Computed values

WTi2S2Se4 in P3m1 | PET-OMat-S+D3(BJ) (machine-learned potential) | unit-cell volume (Z = 1): 183.1 Å³
TiGeO4 in Cmmm | DFT-PBE | unit-cell volume: 123.1 Å³ | number of atoms in the cell: 12 | volume per atom: 10.25 Å³
Na4RhH5 in I4/m | r²SCAN+rVV10 | unit-cell volume: 239.4 Å³ | number of formula units Z: 2
Co3Pt2Ni2 in I4/mmm | DFT-PBE | unit-cell volume (Z = 2): 173.7 Å³
KNa2FeO3 in Pnma | DFT (r2SCAN) | unit-cell volume: 408.5 Å³ | number of atoms in the cell: 28
TiSi3O8 in R3m | revPBE | unit-cell volume (hexagonal axes): 696.3 Å³ | number of formula units Z: 3
TiCo in Pm-3m | MACE-MPA-0 (machine-learned potential) | unit-cell volume: 26.54 Å³ | number of formula units Z: 1 | volume per atom: 13.27 Å³
Ba4Hg2BiAsSb2 in Pm | DFT (r2SCAN) | unit-cell volume: 370.1 Å³ | number of atoms in the cell: 10